Crystal & Space group & Functional & Remark & Formation energy referenced to the I41/amd phases of LuPO$_{4}$ and LuVO$_{4}$ [meV per atom] \\
\hline
Lu$_{2}$VPO$_{8}$ & I$\bar{4}$m2, No. 119 & r²SCAN & doubtful: it includes the strain energy of another functional's geometry & 7.985 \\